Simulation summary

When CsFeF6 (R-3m) is calculated with B3LYP, the cell volume (hexagonal axes, Z = 3) is 451.8 Å³. We ran r²SCAN on Th$_{3}$C (P$\bar{3}$m1) and found that its cell volume is 104.3 Å³ and its number of atoms in the cell is 4. When ZrW2AlC2 (P63/mmc) is calculated with PET-OMat-S (machine-learned potential), the cell volume is 158.3 Å³ and the number of formula units Z is 2. When K3RbBeSb2 (R3m) is calculated with SevenNet-l3i5+D3(BJ) (machine-learned potential), the cell volume (hexagonal axes, 21 atoms) is 850.6 Å³ and the volume per atom is 40.50 Å³.